- CsSn5 (space group P6/mmm): r2SCAN+rVV10 volume 33 Å³ per atom
- SrPd2Ge2 (space group I4/mmm): SevenNet-l3i5 (machine-learned potential) volume 20 Å³ per atom
- Ba2Zn2GaGe (space group P-6m2): r2SCAN volume 28 Å³ per atom
- ordered Sn0.5Ge0.5O2 (space group I41md): PBEsol volume 11 Å³ per atom